Simulation summary

r²SCAN+rVV10 run on As3 Ca2 Sn2 (space group C2/m) finished: absorption cross section per unit volume of a small sphere in water from 400 to 700 nm = 8.5 μm²/μm³, absorption cross section per unit volume of a small sphere in water from 700 to 1350 nm = 3.0 μm²/μm³
r2SCAN run on CaPdSn6 (space group Amm2) finished: absorption cross section per unit volume of a small sphere in water from 400 to 700 nm = 11 μm²/μm³, absorption cross section per unit volume of a small sphere in water from 700 to 1350 nm = 2.6 μm²/μm³
r2SCAN run on Ag1 Ni2 Y2 (space group Cmmm) finished: absorption cross section per unit volume of a small sphere in water from 400 to 700 nm = 20 μm²/μm³, absorption cross section per unit volume of a small sphere in water from 700 to 1350 nm = 5.9 μm²/μm³
r2SCAN run on YZr3Ru4 (space group R-3m) finished: absorption cross section per unit volume of a small sphere in water from 400 to 700 nm = 11 μm²/μm³, absorption cross section per unit volume of a small sphere in water from 700 to 1350 nm = 4.6 μm²/μm³
r²SCAN+rVV10 run on Ag1 Br4 Po1 (space group Cccm) finished: absorption cross section per unit volume of a small sphere in water from 400 to 700 nm = 40 μm²/μm³, absorption cross section per unit volume of a small sphere in water from 700 to 1350 nm = 7.4 μm²/μm³
r2SCAN run on YMg2Ag2Sn2 (space group R-3m) finished: absorption cross section per unit volume of a small sphere in water from 400 to 700 nm = 10 μm²/μm³, absorption cross section per unit volume of a small sphere in water from 700 to 1350 nm = 5.0 μm²/μm³
r2SCAN run on Ge2 S3 Sc6 Se1 (space group C2/m) finished: absorption cross section per unit volume of a small sphere in water from 400 to 700 nm = 19 μm²/μm³, absorption cross section per unit volume of a small sphere in water from 700 to 1350 nm = 9.7 μm²/μm³
r2SCAN run on Sr2In3 (space group Cmce) finished: absorption cross section per unit volume of a small sphere in water from 400 to 700 nm = 20 μm²/μm³, absorption cross section per unit volume of a small sphere in water from 700 to 1350 nm = 4.6 μm²/μm³
r²SCAN+rVV10 run on In1 La3 Se2 (space group Immm) finished: absorption cross section per unit volume of a small sphere in water from 400 to 700 nm = 25 μm²/μm³, absorption cross section per unit volume of a small sphere in water from 700 to 1350 nm = 8.9 μm²/μm³
r2SCAN run on ZnGa6Al (space group Amm2) finished: absorption cross section per unit volume of a small sphere in water from 400 to 700 nm = 4.0 μm²/μm³, absorption cross section per unit volume of a small sphere in water from 700 to 1350 nm = 1.8 μm²/μm³
r2SCAN run on Y2NiCu3Al4 (space group P-4m2) finished: absorption cross section per unit volume of a small sphere in water from 400 to 700 nm = 26 μm²/μm³, absorption cross section per unit volume of a small sphere in water from 700 to 1350 nm = 4.6 μm²/μm³
r2SCAN run on Al4 Co2 Mn1 (space group R-3m) finished: absorption cross section per unit volume of a small sphere in water from 400 to 700 nm = 17 μm²/μm³, absorption cross section per unit volume of a small sphere in water from 700 to 1350 nm = 6.4 μm²/μm³
r2SCAN run on Ni2 Y1 Zn10 (space group Fmmm) finished: absorption cross section per unit volume of a small sphere in water from 400 to 700 nm = 15 μm²/μm³, absorption cross section per unit volume of a small sphere in water from 700 to 1350 nm = 4.4 μm²/μm³
r2SCAN run on Sc5Ni9Si7 (space group P-6) finished: absorption cross section per unit volume of a small sphere in water from 400 to 700 nm = 15 μm²/μm³, absorption cross section per unit volume of a small sphere in water from 700 to 1350 nm = 4.1 μm²/μm³
r2SCAN run on Au1 Ir1 Zn2 (space group P4/mmm) finished: absorption cross section per unit volume of a small sphere in water from 400 to 700 nm = 21 μm²/μm³, absorption cross section per unit volume of a small sphere in water from 700 to 1350 nm = 5.2 μm²/μm³
r2SCAN run on Rh3 Sn1 (space group P6_3/mmc) finished: absorption cross section per unit volume of a small sphere in water from 400 to 700 nm = 12 μm²/μm³, absorption cross section per unit volume of a small sphere in water from 700 to 1350 nm = 3.0 μm²/μm³
r2SCAN run on BaPd6Ge4 (space group P-6m2) finished: absorption cross section per unit volume of a small sphere in water from 400 to 700 nm = 19 μm²/μm³, absorption cross section per unit volume of a small sphere in water from 700 to 1350 nm = 6.2 μm²/μm³
r²SCAN+rVV10 run on Bi1 La3 Te2 (space group Immm) finished: absorption cross section per unit volume of a small sphere in water from 400 to 700 nm = 12 μm²/μm³, absorption cross section per unit volume of a small sphere in water from 700 to 1350 nm = 18 μm²/μm³
r2SCAN run on Al1 Ca1 Cu1 (space group Pnma) finished: absorption cross section per unit volume of a small sphere in water from 400 to 700 nm = 18 μm²/μm³, absorption cross section per unit volume of a small sphere in water from 700 to 1350 nm = 3.9 μm²/μm³
r2SCAN run on TiCu5 (space group Cmmm) finished: absorption cross section per unit volume of a small sphere in water from 400 to 700 nm = 8.5 μm²/μm³, absorption cross section per unit volume of a small sphere in water from 700 to 1350 nm = 5.9 μm²/μm³
r2SCAN run on Cu1 In1 La1 (space group P-62m) finished: absorption cross section per unit volume of a small sphere in water from 400 to 700 nm = 17 μm²/μm³, absorption cross section per unit volume of a small sphere in water from 700 to 1350 nm = 4.6 μm²/μm³
r2SCAN run on Ce1 Rh2 (space group Fd-3m) finished: absorption cross section per unit volume of a small sphere in water from 400 to 700 nm = 12 μm²/μm³, absorption cross section per unit volume of a small sphere in water from 700 to 1350 nm = 2.7 μm²/μm³
r2SCAN run on Al1 Ga2 Hf2 (space group C2/m) finished: absorption cross section per unit volume of a small sphere in water from 400 to 700 nm = 12 μm²/μm³, absorption cross section per unit volume of a small sphere in water from 700 to 1350 nm = 5.2 μm²/μm³
r2SCAN run on Al3 Ca1 Ge2 Mg2 Pt1 (space group Amm2) finished: absorption cross section per unit volume of a small sphere in water from 400 to 700 nm = 10 μm²/μm³, absorption cross section per unit volume of a small sphere in water from 700 to 1350 nm = 4.3 μm²/μm³
r2SCAN run on Ca1 In1 Pt2 Si1 (space group P4/nmm) finished: absorption cross section per unit volume of a small sphere in water from 400 to 700 nm = 29 μm²/μm³, absorption cross section per unit volume of a small sphere in water from 700 to 1350 nm = 5.7 μm²/μm³
r2SCAN run on gamma′-Fe3PtN finished: absorption cross section per unit volume of a small sphere in water from 400 to 700 nm = 13 μm²/μm³, absorption cross section per unit volume of a small sphere in water from 700 to 1350 nm = 5.5 μm²/μm³
r2SCAN run on Au4 Si3 Y2 Zn1 (space group P-4m2) finished: absorption cross section per unit volume of a small sphere in water from 400 to 700 nm = 15 μm²/μm³, absorption cross section per unit volume of a small sphere in water from 700 to 1350 nm = 8.2 μm²/μm³
r2SCAN run on C15 HfW2 (space group Fd-3m) finished: absorption cross section per unit volume of a small sphere in water from 400 to 700 nm = 8.9 μm²/μm³, absorption cross section per unit volume of a small sphere in water from 700 to 1350 nm = 3.4 μm²/μm³
r2SCAN run on Cu4 Ga1 Zr1 (space group F-43m) finished: absorption cross section per unit volume of a small sphere in water from 400 to 700 nm = 14 μm²/μm³, absorption cross section per unit volume of a small sphere in water from 700 to 1350 nm = 1.9 μm²/μm³
r2SCAN run on Ni4 Sn1 Zr1 (space group F-43m) finished: absorption cross section per unit volume of a small sphere in water from 400 to 700 nm = 11 μm²/μm³, absorption cross section per unit volume of a small sphere in water from 700 to 1350 nm = 3.4 μm²/μm³
r2SCAN run on Ag1 S4 Sn1 Te1 (space group Imma) finished: absorption cross section per unit volume of a small sphere in water from 400 to 700 nm = 6.7 μm²/μm³, absorption cross section per unit volume of a small sphere in water from 700 to 1350 nm = 4.1 μm²/μm³
r2SCAN run on CaCu2Al2 (space group I4/mmm) finished: absorption cross section per unit volume of a small sphere in water from 400 to 700 nm = 32 μm²/μm³, absorption cross section per unit volume of a small sphere in water from 700 to 1350 nm = 3.5 μm²/μm³